tetragonal nickel tin tantalum oxide (NiSnTaO6) (P42nm) by DFT-HSE06 -> calculated band gap 1.70 eV
orthorhombic Y-Sc-Cu compound YScCu10 (Pmmm) by DFT-r2SCAN -> resistivity–mean free path product along the worst axis 15.3 ×10⁻¹⁶ Ω m²